Task: estimate the r2SCAN+rVV10 result for CaScSbTe (P63mc).
Answer: total magnetic moment 0.00 μB per formula unit

Task: estimate the r²SCAN result for Ti$_2$Ga$_5$ (P4/mbm) (remark: the magnetic order is undecided).
Answer: net moment per formula unit 0.00 μB

Q: What does r²SCAN give for Pb$_4$Sn$_2$Ta$_2$O$_{13}$ (C222$_1$)?
A: The magnetic moment per formula unit is 0.00 μB.

Task: estimate the r²SCAN result for Mn$_4$NiSb$_4$ (I4/m).
Answer: total spin moment 0.00 μB per formula unit

Q: What does r2SCAN+rVV10 give for palladium disulfide (R$\bar{3}$m)?
A: The total spin moment per formula unit is 0.00 μB.

Task: estimate the HSE result for IrCoNi$_2$Si$_2$ (P4mm) (remark: another spin order may be lower).
Answer: magnetic moment 1.76 μB per formula unit

Task: estimate the r2SCAN+U result for Y2MnGe4O12 (Cmme).
Answer: total magnetic moment per formula unit 0.00 μB

Task: estimate the GGA-PBE result for ZrCoSn (P$\bar{6}$2m).
Answer: magnetic moment 0.00 μB/formula unit

Task: estimate the r²SCAN result for Ru3Co4Ag (P1) (remark: another spin order may be lower).
Answer: net magnetic moment 8.05 μB/formula unit

Task: estimate the r²SCAN result for CoZnGa$_2$ (P4$_2$/mnm).
Answer: magnetic moment 0.00 μB/formula unit

Task: estimate the HSE result for CN (Pnnm).
Answer: magnetic moment 0.00 μB/formula unit

Task: estimate the r2SCAN+rVV10 result for paraelectric SBT (I4/mmm).
Answer: net magnetic moment 0.00 μB per formula unit

Task: estimate the r²SCAN result for BaTa$_3$Zn$_5$ (P6mm) (remark: the magnetic order is undecided).
Answer: magnetic moment 0.10 μB/formula unit

Q: What does GGA-PBEsol give for CoCuZnAl (Cmm2) (remark: doubtful: it relaxed to a cell whose proportions differ from the given one's by over 8%)?
A: The total magnetic moment per formula unit is 0.08 μB.

Task: estimate the r²SCAN result for Nd$_5$Te$_7$ (C2/m) (remark: 4f moments left out).
Answer: total spin moment 0.00 μB per formula unit

Q: What does r²SCAN give for La2NS (R-3m)?
A: The M$_{tot}$ is 0.00 μB per formula unit.

Task: estimate the r²SCAN result for Rb2WBr6 (Fm-3m).
Answer: net moment per formula unit 0.00 μB

Q: What does r2SCAN+rVV10 give for Li2Tl2USe4 (C2/m)?
A: The M$_{tot}$ is 2.00 μB per formula unit.

Q: What does r²SCAN give for FeAg$_8$ (I4/mmm) (remark: another spin order may be lower)?
A: The magnetic moment is 3.09 μB per formula unit.

Q: What does r2SCAN+rVV10 give for NbV$_3$O$_4$(AsO$_4$)$_4$ (P4)?
A: The total magnetic moment per formula unit is 0.00 μB.

Task: estimate the r2SCAN+rVV10 result for Ni$_5$Zn$_3$GaAs (P4mm) (remark: the magnetic order is undecided).
Answer: net moment per formula unit 0.33 μB

Task: estimate the r2SCANh result for Sr$_3$Ta$_6$Si$_4$O$_{26}$ (P$\bar{6}$2m).
Answer: magnetic moment 0.00 μB per formula unit

Q: What does r2SCAN+U give for Cu$_3$NiO$_4$ (P$\bar{1}$)?
A: The total magnetic moment is 0.11 μB/formula unit.

Q: What does r²SCAN give for SrCo$_2$H$_6$ (P4/mmm)?
A: The total spin moment is 2.00 μB/formula unit.

Task: estimate the HSE result for tellurium trioxide (R$\bar{3}$c).
Answer: net magnetic moment 0.00 μB per formula unit

Task: estimate the r²SCAN result for titanium(IV) nitride (Pm$\bar{3}$m).
Answer: magnetic moment 0.76 μB per formula unit

Q: What does r2SCAN+rVV10 give for BaCdBi$_2$ (I4/mmm)?
A: The M$_{tot}$ is 0.00 μB per formula unit.

Task: estimate the r²SCAN result for Ca3MgGe5O14 (P321).
Answer: magnetic moment 0.00 μB/formula unit

Q: What does r2SCAN+rVV10 give for Sr4Pt (Cmce)?
A: The total magnetic moment per formula unit is 0.00 μB.

Q: What does r²SCAN give for In$_4$Ga$_3$N$_7$ (P3$_1$)?
A: The net moment per formula unit is 0.00 μB.

Q: What does r²SCAN give for cinnabar-type HgSe (P3121)?
A: The total magnetic moment is 0.00 μB per formula unit.

Task: estimate the AM05+SOC result for Cs$_2$NaMnH$_6$ (P$\bar{3}$m1) (remark: another spin order may be lower).
Answer: magnetic moment 2.0 μB per formula unit